{"formula": "V4Y3TbO16", "sg": "C222", "xc": "DFT (r2SCAN)", "E above hull [meV per atom]": 0.0, "mass density [g/cm^3]": 4.59}